Computed values

* NdWN3 [Pna21], temperature: 300: Boltzmann equation in r2SCAN mean lattice thermal conductivity at 300 K by the Boltzmann equation in r2SCAN 6.03 W/(m K), lattice thermal conductivity in its worst direction at 300 K by the Boltzmann equation in r2SCAN 5.51 W/(m K), ratio of the best direction's lattice thermal conductivity to the worst's at 300 K by the Boltzmann equation in r2SCAN 1.24, mean width of the phonons, as a share of their frequency, in r2SCAN at 300 K 1.7 %, share of the lattice thermal conductivity that is tunnelling between modes in r2SCAN at 300 K 7.00 %
* Hg₄STe₃ [P4̄3m, #215]: Stillinger-Weber (force field) longitudinal speed of sound in a polycrystal 2.915 km/s, transverse speed of sound in a polycrystal 1.405 km/s, elastic Debye temperature 149.1 K
* P42/nmc Zn3P2(001) on P-4m2 Si3Ge(110) [diamond structure (100)]: r2SCAN+rVV10 with HSE06 band edges valence offset (film less substrate) -0.19 eV, conduction offset (film less substrate) 0.16 eV
* Rh₃Ga [Fm3̄m, #225]: r2SCAN volume 14.1 Å³/atom
* trigonal lanthanum oxide (0001)/strontium fluoride (111): r2SCAN+rVV10 work of separation 1.40 J/m², shortest distance across 2.43 Å, interface dipole -0.451 eV
* RbRhF₄ [I4/mcm, #140]: r2SCAN electron mass (in the ab plane) 2.3 m_e
* Mn₂Sn [I4/mmm, #139]: PBEsol lowest optical phonon at the zone centre (negative if imaginary) 177.3 cm⁻¹
* Co₆ZnAs₄ [P6̄m2, #187]: r2SCAN resistivity times mean free path along worst axis 27.3 ×10⁻¹⁶ Ω m², spin polarisation of current 64 %
* LaAuTe [P4/nmm, #129]: r2SCAN+rVV10 electrons per atom (filled shells, La 5d) 2.0, electrons per atom (filled shells, La 4f) 0.2, band centre from the Fermi level (filled shells, La 4f) -2.18 eV, electrons per atom (filled shells, Au 5d) 9.7, band centre from the Fermi level (filled shells, Au 5d) -4.00 eV, electrons per atom (filled shells, Te 5s) 1.7
* Cs₂Zr₇CCl₁₈ [R3̄, #148]: HSE06 calculated band gap 0.67 eV
* Na₂Ti₃Cl₈ [C2/m, #12]: r2SCAN+U isochoric specific heat at 298 K 0.643 J/(g K)
* Na₄DyPu₃S₈ [R3̄m, #166]: r2SCAN electron mass (in the ab plane) 5.8 m_e
* hafnium tritelluride [P2₁/m, #11], Cu as a dilute alloying solute: r2SCAN+rVV10 (remark: it replaces Te) heat of solution at saturation 0.70 eV, change of volume 2.7 Å³ per solute atom
* Ga2TeSe2 [Cc]: r2SCAN + SOC undoped Seebeck coefficient (900 K) -429 μV/K
* CuInZrSe₂S [Cmcm, #63]: r2SCAN + SOC (remark: The undoped crystal's own electrons and holes change the coefficient by 10 μV/K or more up to 10¹⁸ per cm³ at 600 K and up to 10¹⁹ at 900 K, and the second set's often at heavier doping and lower temperature too. Those values hang on the gap, and on giving electrons and holes the same relaxation time. r2SCAN usually makes a gap too narrow. HSE06 gives these bands a gap of 0.79 eV) undoped Seebeck coefficient (300 K) 218 μV/K, undoped Seebeck coefficient (600 K) 54 μV/K
* TaW4Mo [P-3m1]: EAM (force field) shear modulus (Hill average) 132.7 GPa, Young's modulus (Hill average) 343.3 GPa, elastic constant C11 458.0 GPa, elastic constant C12 191.2 GPa, elastic constant C13 184.6 GPa, elastic constant C33 458.8 GPa
* Sc₂Ni₂Ga₃ [C2/m, #12]: r2SCAN elastic constant (C46) -7.0 GPa
* InB3P2As2 [Amm2]: LDA lowest optical phonon at the zone centre (negative if imaginary) 47.89 cm⁻¹
* lanthanum oxyorthosilicate (100)/strontium chloride (110): r2SCAN+rVV10 work of separation 0.71 J/m², shortest distance across 2.47 Å, interface dipole -0.67 eV
* TiPd [P4/mmm]: r2SCAN electrons per atom (filled shells, Ti 3d) 2.8, band centre from the Fermi level (filled shells, Ti 3d) -1.80 eV, electrons per atom (filled shells, Pd 4d) 9.2, band centre from the Fermi level (filled shells, Pd 4d) -3.85 eV
* SrPbSn2O6 [I-42m], +1.5% biaxial strain in the (100) plane: r2SCAN volume 13.7 Å³/atom
* BaAgBiTe3 [P21/m]: PBEsol calculated smallest direct gap 0.772 eV
* Rb₂LiIrBr₆ [P3̄m1, #164], +2.4% biaxial strain in the (11-20) plane, other dimensions held: HSE06 calculated band gap 3.21 eV
* CaRu₂B₆ [Immm, #71]: r2SCAN reflectance (450 nm) 41 %, reflectance (550 nm) 51 %, reflectance (633 nm) 54 %, reflectance (650 nm) 54 %
* Zn₂SiS₄ [I4̄, #82]: r2SCAN+rVV10 bulk modulus 56 GPa
* Sr₂Fe₃O₃S₂ [Pbam, #55], at 300 K: r2SCAN frequency below which heat is carried (50%) 72 cm-1, frequency below which heat is carried (90%) 264 cm-1
* Y3RhPd2 [P4/mmm]: r2SCAN electrons per atom (filled shells, Y 4d) 2.0, band centre from the Fermi level (filled shells, Y 4d) -2.52 eV, electrons per atom (filled shells, Rh 4d) 8.4, band centre from the Fermi level (filled shells, Rh 4d) -2.46 eV, electrons per atom (filled shells, Pd 4d) 9.3, band centre from the Fermi level (filled shells, Pd 4d) -3.49 eV
* CaAuSi₂ [P2₁/m, #11]: r2SCAN states at Fermi level with spin-orbit coupling 0.22 per eV per atom
* TbNi₄Si(130) [Cmmm, #65], no spin: r2SCAN surface energy 2.09 J/m2
* cobalt disilicide (110)/tin tungstate (010): r2SCAN+rVV10 shortest distance across 2.41 Å, interface dipole 0.99 eV
* Y₆BiP₃Se₂ [C2/m, #12]: r2SCAN shear modulus 53.2 GPa, Young's modulus 131 GPa, Poisson ratio 0.23, density 5.58 g/cm³, hydrostatic bulk modulus 80.9 GPa, universal anisotropy index 0.60
* C₆H₁₆Cl₄N₂Pb [P2₁/c, #14]: r2SCAN+rVV10 bulk modulus 17 GPa